Calculated properties

r²SCAN gives Ba2(BO3)I (space group P-3m1) a hole Fröhlich coupling constant of 6.8 and a dimensionless Fröhlich coupling strength for conduction electrons of 2.8.